DFT results

We ran r2SCAN on SnGeC2 in No. 38 and found that its volume of the conventional unit cell is 155.4 Å³, its number of formula units Z is 2 and its volume per atom is 19.42 Å³.

When Co2NiSi6 in No. 139 is calculated with GFN1-xTB (tight binding), the volume of the conventional unit cell (18 atoms) is 251.7 Å³ and the volume per atom is 13.99 Å³.

When Hg2STe in No. 156 is calculated with r2SCAN, the volume of the conventional unit cell (4 atoms) is 123.1 Å³.

We ran HSE06+D3(BJ) on NiSe2 in No. 164 and found that its volume of the conventional unit cell is 50.47 Å³ and its number of atoms in the cell is 3.

When ZnTl2SnAs4 in No. 121 is calculated with r2SCAN, the volume of the conventional unit cell (Z = 2) is 446.0 Å³.

We ran BEEF-vdW on CuAgSn in No. 129 and found that its volume of the conventional unit cell is 127.1 Å³ and its number of atoms in the cell is 6.

We ran LDA on Ga4NP3 in No. 38 and found that its volume of the conventional unit cell is 277.1 Å³ and its number of atoms in the cell is 16.

When LuSc3Ir4 in Im-3m is calculated with r2SCAN, the volume of the conventional unit cell is 273.3 Å³ and the number of atoms in the cell is 16.

When BeCd2HgTe4 in No. 121 is calculated with TPSSh, the volume of the conventional unit cell is 509.6 Å³ and the number of formula units Z is 2.

When Sr2SeTe in R3m is calculated with PBEsol, the volume of the conventional unit cell (hexagonal axes) is 537.2 Å³, the number of formula units Z is 3 and the volume per atom is 44.76 Å³.

When Th2RhAu in P21/m is calculated with r2SCAN, the volume of the conventional unit cell is 200.2 Å³ and the number of formula units Z is 2.

We ran PBEsol on stannite BeCu2SnSe4 and found that its volume of the conventional unit cell (16 atoms) is 338.2 Å³ and its volume per atom is 21.13 Å³.

We ran r2SCAN on Ta2Nb2Cr6CoNi in No. 10 and found that its volume of the conventional unit cell (12 atoms) is 160.4 Å³.

We ran PBEsol on CoPt3Al12 in No. 123 and found that its volume of the conventional unit cell (16 atoms) is 230.9 Å³ and its volume per atom is 14.43 Å³.

When Ba2PtH4 in No. 139 is calculated with r2SCAN+SOC, the volume of the conventional unit cell is 243.7 Å³ and the number of formula units Z is 2.

When CoGa2 in No. 123 is calculated with vdW-DF3-opt2, the volume of the conventional unit cell (3 atoms) is 44.09 Å³ and the volume per atom is 14.70 Å³.